First-principles data

Task: estimate the GGA-PBE result for Ca2O6SiTi (No. 225).
Answer: unit-cell volume 418.7 Å³ and number of formula units Z 4

Task: estimate the GGA-PBEsol result for F2Hf (No. 139).
Answer: conventional cell volume (Z = 2) 73.20 Å³

Task: estimate the HSE result for Ag2Sc3Zn (No. 123).
Answer: cell volume 118.6 Å³, number of atoms in the cell 6 and volume per atom 19.77 Å³

Task: estimate the r2SCAN+U+rVV10 result for CrO3 (Ama2).
Answer: unit cell volume 219.7 Å³, number of atoms in the cell 16 and volume per atom 13.73 Å³

Q: What does EAM (force field) give for Ag5W3 (No. 229)?
A: The volume of the conventional unit cell (Z = 2) is 267.1 Å³.

Task: estimate the r²SCAN result for As2BaIn2 (No. 11).
Answer: cell volume 596.6 Å³ and number of formula units Z 4

Task: estimate the GGA-PBE result for GeO8SiSn2 (No. 82).
Answer: unit cell volume 251.4 Å³ and number of formula units Z 2

Task: estimate the GGA-PBEsol result for Au3Cd2 (No. 12).
Answer: volume of the conventional unit cell 179.2 Å³ and number of formula units Z 2